DFT (r2SCAN) predicts that PdAs (P63/mmc) has a net magnetization of 0.00 Bohr magnetons per atom.
r2SCAN+U predicts that monoclinic lithium neptunium tin bromide (LiNpSn2Br8) (P2/m) has a convex hull distance ΔE_hull of 48 meV atom⁻¹ and a theoretical density of 4.55 g/cm³.
r2SCAN+rVV10 gives monoclinic AuAgC4S4O12F12 (C2/c) an occupation n_3p per S atom of 1.4, a sulfur 3p band centre (filled states only, valence band top at zero) of -7.18 eV, an occupation n_2p per O atom of 4.8, an oxygen 2p band centre (filled states only, valence band top at zero) of -4.28 eV, an occupation n_2p per F atom of 5.1 and a fluorine 2p band centre (filled states only, valence band top at zero) of -6.33 eV.
DFT (r2SCAN) gives orthorhombic Sn2Cs3Br4Cl3 (Immm) a r²SCAN bandgap excluding SOC of 1.11 eV.